{"formula": "rhombohedral ZnPd2Ba", "sg": "R-3m, rhombohedral", "xc": "r2SCAN+rVV10", "volume of the conventional unit cell (hexagonal axes) [Å³]": 274.3, "number of atoms in the cell": 12}
{"formula": "InSb", "xc": "SCAN", "volume of the conventional unit cell [Å³]": 274.6, "number of formula units Z": 4}
{"formula": "rhombohedral Mn3CrMo2", "sg": "R-3m, rhombohedral", "xc": "DFT (r2SCAN)", "volume of the conventional unit cell (hexagonal axes, 18 atoms) [Å³]": 221.8}
{"formula": "rhombohedral CdLi4N2", "sg": "R-3m, rhombohedral", "xc": "SevenNet-0 (machine-learned potential)", "volume of the conventional unit cell (hexagonal axes) [Å³]": 241.8, "number of formula units Z": 3, "volume per atom [Å³]": 11.51}
{"formula": "CaLaZn", "sg": "I4mm", "xc": "DFT-PBEsol", "volume of the conventional unit cell (6 atoms) [Å³]": 173.9}
{"formula": "monoclinic RhTiCoSe4", "sg": "Cm, monoclinic", "xc": "DFT (r2SCAN)", "volume of the conventional unit cell [Å³]": 261.8, "number of atoms in the cell": 14}
{"formula": "tetragonal GaZn3Y", "sg": "I4mm, tetragonal", "xc": "DFT (r2SCAN)", "volume of the conventional unit cell [Å³]": 177.7, "number of atoms in the cell": 10}
{"formula": "cubic AuLi2Ge", "sg": "F-43m, cubic", "xc": "MACE-MPA-0 (machine-learned potential)", "volume of the conventional unit cell (16 atoms) [Å³]": 244.6}
{"formula": "monoclinic Ni3CoSi4", "sg": "Pm, monoclinic", "xc": "DFT-PBEsol", "volume of the conventional unit cell (Z = 2) [Å³]": 187.5, "volume per atom [Å³]": 11.72}
{"formula": "trigonal YLa5O9", "sg": "P3m1, trigonal", "xc": "SevenNet-l3i5 (machine-learned potential)", "volume of the conventional unit cell (15 atoms) [Å³]": 242.5, "volume per atom [Å³]": 16.17}
{"formula": "NaBiOTe", "sg": "P4/nmm", "xc": "DFT-PBEsol", "volume of the conventional unit cell [Å³]": 176.3, "number of atoms in the cell": 8}
{"formula": "tetragonal Lu2AgNaO4", "sg": "I-4m2, tetragonal", "xc": "MACE-MPA-0 (machine-learned potential)", "volume of the conventional unit cell (16 atoms) [Å³]": 215.6}
{"formula": "MnPdNi3", "sg": "C2", "xc": "MACE-MPA-0 (machine-learned potential)", "volume of the conventional unit cell (Z = 2) [Å³]": 124.5}
{"formula": "orthorhombic VTi2CN2", "sg": "Imm2, orthorhombic", "xc": "DFT-PBE", "volume of the conventional unit cell (Z = 2) [Å³]": 113.4, "volume per atom [Å³]": 9.447}
{"formula": "rhombohedral Bi2S2Te", "sg": "R-3m, rhombohedral", "xc": "rVV10", "volume of the conventional unit cell (hexagonal axes, Z = 3) [Å³]": 445.9, "volume per atom [Å³]": 29.73}
{"formula": "KNaMg2Si4O10F2", "sg": "C2/m", "xc": "r2SCAN+rVV10", "volume of the conventional unit cell (40 atoms) [Å³]": 474.2, "volume per atom [Å³]": 11.86}
{"formula": "orthorhombic TiZnCu2S2Se2", "sg": "Fmm2, orthorhombic", "xc": "DFT (r2SCAN)", "volume of the conventional unit cell (Z = 4) [Å³]": 649.7}
{"formula": "NaReO4", "sg": "I41/a", "xc": "SevenNet-l3i5 (machine-learned potential)", "volume of the conventional unit cell [Å³]": 357.6, "number of atoms in the cell": 24}
{"formula": "trigonal NbTaZn4O9", "sg": "P3c1, trigonal", "xc": "DFT (r2SCAN)", "volume of the conventional unit cell (30 atoms) [Å³]": 329.4}
{"formula": "orthorhombic Al4Ni2CuPt", "sg": "Amm2, orthorhombic", "xc": "MACE-MPA-0 (machine-learned potential)", "remark": "doubtful: it relaxed to a cell whose proportions differ from the given one's by over 8%", "volume of the conventional unit cell (Z = 2) [Å³]": 207.3}
{"formula": "cubic Fe", "sg": "Fm-3m, cubic", "xc": "DFT-PBE", "remark": "doubtful", "volume of the conventional unit cell (4 atoms) [Å³]": 40.96, "volume per atom [Å³]": 10.24}
{"formula": "tetragonal NbP", "sg": "I4_1md, tetragonal", "xc": "RPBE", "volume of the conventional unit cell (8 atoms) [Å³]": 130.7, "volume per atom [Å³]": 16.33}
{"formula": "rock-salt NaF", "sg": "Fm-3m", "xc": "PBEsol+D3", "volume of the conventional unit cell (8 atoms) [Å³]": 97.15, "volume per atom [Å³]": 12.14}
{"formula": "monoclinic ZnHgSi2As4", "sg": "Pc, monoclinic", "xc": "HSEsol", "volume of the conventional unit cell (16 atoms) [Å³]": 355.0}